Cs2BaOsO6 [Fm-3m] was studied in PET-MAD, harmonic (on a structure that the potential relaxed and DFT didn't), where its upper edge divided by lower edge of the lowest-frequency gap in the phonon spectrum computed with a machine-learning force field (1 without a gap) equals 1.58, its MLIP zero-point energy E_ZPE equals 50.2 meV/atom, its MLIP vibrational entropy S_vib at 298 K equals 299 J/(mol K), its constant-volume heat capacity CV at 298 K (MLIP, harmonic approximation) equals 207 J/(mol K) and its octahedral tilt mode frequency (machine-learned potential, negative if imaginary) equals 107 1/cm.

Within PBEsol, Ga3BAs4 [P-43m] is found to have an αV/3 (300 K) of 6.167 ×10⁻⁶ K⁻¹, a Gruneisen gamma at 300 K of 0.823, a heat capacity at constant pressure (300 K) of 178.48 J/(mol K) and a S at 298.15 K of 231.68 J/(mol K).

Within PBEsol, harmonic, CsErZnTe3 [Cmcm] is found to have a phonon entropy at 298 K calculated with the PBEsol functional of 291.6 J/(mol K), a lowest phonon frequency at cell-doubling q-points (PBEsol, negative if imaginary) of 11 1/cm, an ω_max(Γ) (PBEsol, no NAC) of 187 1/cm, a ⟨ωph⟩ from PBEsol of 93 1/cm, an E_ZPE from PBEsol phonons of 17.3 meV/atom and a top-to-bottom frequency ratio of the lowest-lying gap in the PBEsol phonon spectrum (1 when there is no gap) of 1.

Within self-consistent phonons (a learned potential corrected by PBEsol, on DFT's structure as the potential relaxed it when warm), Ag2CuTaTe4 [P-42m] is found to have a SCPH phonon stabilisation temperature with an interatomic potential corrected to PBEsol of 0.0 K, a static ω_min of the cell-doubling modes (SCPH, 300 K, PBEsol-corrected potential) of 15 1/cm, a static frequency of the lowest zone-center optical phonon at 300 K (SCPH, PBEsol-corrected potential) of 38 1/cm, a lowest static phonon frequency in the superlattice at 300 K (SCPH, PBEsol-corrected potential) of 15 1/cm, a S_vib(300 K) from SCPH with a PBEsol-corrected MLIP of 345.6 J/(mol K) and a vibrational free energy at 300 K (SCPH, PBEsol-corrected ML potential) of -53.6 meV/atom.